Formula	Space group	Case	Theory	Remark	Result
InSbSe2	R-3m	(11-20) surface, 18.7 Å film	r²SCAN	-	mean nearest-neighbour distance 2.832 Å; vertical distance between the film's topmost and bottommost nuclei 17.33 Å; shortest interatomic distance d_min 2.665 Å
LaWBO₆	P2₁	-	r²SCAN	signs depend on the cell's orientation	second-harmonic generation coefficient d16 1.33 pm/V; second-harmonic generation coefficient d23 0.70 pm/V; second-harmonic generation coefficient d14 -0.40 pm/V; second-harmonic generation coefficient d22 -0.22 pm/V
BaAu₃Zn₂	Cmcm	-	r²SCAN	-	mean atomic volume 21.7 Å^3/atom
LaVSi₃	P6₃/mmc	-	r²SCAN	The state that began with all its spins parallel has lost its moments, and lies 71 meV per spin above this order in r2SCAN, which is far less than parallel spins do in the model. So its spins don't follow the model, and none of these values can be relied on	AFM–PM transition temperature T_N 574 K; T_ord (mean field) 977 K; energy width of the spin-wave spectrum 467 meV; maximum spin-wave velocity 140 km s⁻¹; min. magnon speed 100 km s⁻¹